Simulation summary

We ran r2SCAN meta-GGA on Ti2In2C (space group R-3m) and found that its convex hull distance ΔE_hull is 34 meV per atom, its cohesive energy of the solid is 4.96 eV/atom, its electronic DOS g(EF) is 0.41 per eV per atom, its unrenormalized Sommerfeld coefficient γ0 is 4.85 mJ/(mol K²) and its ρ_calc is 6.56 g/cc.
When BaCu2Al2 (space group I4/mmm) is calculated with r2SCAN meta-GGA, the convex hull distance ΔE_hull is 111 meV per atom, the cohesive energy of the solid is 3.58 eV/atom, the electronic DOS g(EF) is 0.49 per eV per atom, the unrenormalized Sommerfeld coefficient γ0 is 5.80 mJ/(mol K²) and the ρ_calc is 4.89 g/cc.
We ran r2SCAN meta-GGA on Sn2La4N (space group I4/mmm) and found that its convex hull distance ΔE_hull is 30 meV per atom, its cohesive energy of the solid is 4.93 eV/atom, its electronic DOS g(EF) is 0.67 per eV per atom, its unrenormalized Sommerfeld coefficient γ0 is 11.13 mJ/(mol K²), its ρ_calc is 6.31 g/cc and its formation enthalpy with spin-orbit coupling is -1.069 eV/atom.
We ran r2SCAN meta-GGA on SnNiLa3 (space group P63/mmc) and found that its convex hull distance ΔE_hull is 79 meV per atom, its cohesive energy of the solid is 4.43 eV/atom, its electronic DOS g(EF) is 1.21 per eV per atom, its unrenormalized Sommerfeld coefficient γ0 is 14.30 mJ/(mol K²), its ρ_calc is 6.90 g/cc and its formation enthalpy with spin-orbit coupling is -0.490 eV/atom.
When FeY2O5 (space group Pnma) is calculated with r2SCAN+U, the vibrational contribution to the entropy at 50 K is 7.2 J/(mol K), the vibrational contribution to the entropy at 100 K is 34.4 J/(mol K), the vibrational contribution to the entropy at 200 K is 99.2 J/(mol K), the vibrational contribution to the entropy at 298 K is 156.8 J/(mol K), the vibrational contribution to the entropy at 600 K is 279.2 J/(mol K) and the vibrational contribution to the entropy at 1000 K is 376.8 J/(mol K).
We ran r2SCAN meta-GGA on Ga3IrLa2 (space group Fmmm) and found that its convex hull distance ΔE_hull is 62 meV per atom, its cohesive energy of the solid is 4.69 eV/atom, its electronic DOS g(EF) is 0.66 per eV per atom, its unrenormalized Sommerfeld coefficient γ0 is 9.30 mJ/(mol K²), its ρ_calc is 8.08 g/cc and its formation enthalpy with spin-orbit coupling is -0.773 eV/atom.
When PbCs4Cl6 (space group R-3c) is calculated with r2SCAN+rVV10, the vibrational contribution to the entropy at 50 K is 122 J/(mol K), the vibrational contribution to the entropy at 100 K is 262 J/(mol K), the vibrational contribution to the entropy at 200 K is 436 J/(mol K), the vibrational contribution to the entropy at 298 K is 542 J/(mol K), the vibrational contribution to the entropy at 600 K is 732 J/(mol K) and the vibrational contribution to the entropy at 1000 K is 871 J/(mol K).
When Ru3Fe6Sr18O34 (space group C2/m) is calculated with r2SCAN+U, the convex hull distance ΔE_hull is 33 meV per atom, the electronic DOS g(EF) is 0.06 per eV per atom, the unrenormalized Sommerfeld coefficient γ0 is 7.9 mJ/(mol K²) and the ρ_calc is 5.34 g/cc.
We ran r2SCAN meta-GGA on Sr2Nb2O7 (space group C2/m) and found that its vibrational contribution to the entropy at 50 K is 28 J/(mol K), its vibrational contribution to the entropy at 100 K is 80 J/(mol K), its vibrational contribution to the entropy at 200 K is 180 J/(mol K), its vibrational contribution to the entropy at 298 K is 260 J/(mol K), its vibrational contribution to the entropy at 600 K is 425 J/(mol K) and its vibrational contribution to the entropy at 1000 K is 559 J/(mol K). In the lab, Sr2Nb2O7 (Cmc21) shows a standard entropy of 232.37 J/(mol K) (298.15 K, low-temperature heat capacity).
When Ti3Ag3Pt2 (space group R-3m) (1 + 1 superlattice) is calculated with PBEsol+DMFT, the Sommerfeld coefficient γ is 32.616 mJ/(mol K²).
When Y3In3HfTe8 (space group R-3m) is calculated with r2SCAN+rVV10, the convex hull distance ΔE_hull is 33 meV per atom, the cohesive energy of the solid is 4.27 eV/atom, the electronic DOS g(EF) is 0.05 per eV per atom, the unrenormalized Sommerfeld coefficient γ0 is 2.0 mJ/(mol K²), the ρ_calc is 5.89 g/cc and the formation enthalpy with spin-orbit coupling is -1.083 eV/atom.
When Y3AlTe (space group C2/m) is calculated with r2SCAN+rVV10, the convex hull distance ΔE_hull is 105 meV per atom, the cohesive energy of the solid is 4.63 eV/atom, the electronic DOS g(EF) is 0.47 per eV per atom, the unrenormalized Sommerfeld coefficient γ0 is 5.55 mJ/(mol K²), the ρ_calc is 4.87 g/cc and the formation enthalpy with spin-orbit coupling is -0.767 eV/atom.
We ran r2SCAN meta-GGA on Zn3Ir4Ti (space group I4/mmm) and found that its convex hull distance ΔE_hull is 31 meV per atom, its cohesive energy of the solid is 5.21 eV/atom, its electronic DOS g(EF) is 0.33 per eV per atom, its unrenormalized Sommerfeld coefficient γ0 is 6.24 mJ/(mol K²), its ρ_calc is 15.27 g/cc and its formation enthalpy with spin-orbit coupling is -0.493 eV/atom.
We ran r2SCAN meta-GGA on ordered YMg0.5Zn3.5 (space group P-4m2) and found that its convex hull distance ΔE_hull is 32 meV per atom, its cohesive energy of the solid is 2.35 eV/atom, its electronic DOS g(EF) is 0.53 per eV per atom, its unrenormalized Sommerfeld coefficient γ0 is 6.20 mJ/(mol K²) and its ρ_calc is 5.95 g/cc.
We ran r2SCAN meta-GGA on Zn2Pd4MgGe (space group P4/mmm) and found that its convex hull distance ΔE_hull is 54 meV per atom, its cohesive energy of the solid is 3.66 eV/atom, its electronic DOS g(EF) is 0.36 per eV per atom, its unrenormalized Sommerfeld coefficient γ0 is 6.88 mJ/(mol K²) and its ρ_calc is 9.31 g/cc.
We ran PBEsol+DMFT on C6H8Cl6Cu2N4 (space group P-1) (biaxial ε∥ = -1.6%, (001) plane) (remark: not the ground state) and found that its Sommerfeld coefficient γ is 34.58 mJ/(mol K²).